Calculated properties

HfO2 with a four-coordinated vacancy next to titanium under Δμ(O) = −3 eV conditions; VASP (PBEsol, Makov-Payne); lattice relaxation energy for the first electron 1.00 eV; optical trap energy of the first electron 2.70 eV